Compound  Space group  Theory  Remark  Magnetic moment per formula unit [μB]
BaSrB3H12Cl  Cmcm, orthorhombic  r²SCAN  -  0.00
RbLiRhF6  P312  r²SCAN  -  1.00
InMg2  P-62m, hexagonal  r²SCAN  -  0.00
NiCo2Al6  P-31m, trigonal  AM05  another spin order may be lower  0.92
OsFeCl8  P2/c, monoclinic  r2SCAN+U+rVV10  -  0.00
Rh3LuB2  P6/mmm, hexagonal  r2SCAN+rVV10  -  0.00
Au3V2N  P-3m1, trigonal  PBEsol  -  0.00
VMgI3Br  C2/m, monoclinic  r2SCAN+D3(BJ)  another spin order may be lower  3.0
TiZr2InN5  Cmc21, orthorhombic  r²SCAN  -  0.00
MnTi  Pm-3m, cubic  r²SCAN  the magnetic order is undecided  0.9
Ga7Sc23Pd2O48  P1, triclinic  HSE06  -  2.00
iron mononitride  I4/mmm, tetragonal  PBEsol+SOC  -  0.00
GaTbF6  Fm-3m, cubic  PBE  4f moments left out  0.00
gallium(II) sulfide  P-3m1, trigonal  r²SCAN  -  0.00
CoMnAs4  P2/m, monoclinic  LDA  another spin order may be lower  0.75
L10 iron platinum  P4/mmm, tetragonal  LDA  -  3.08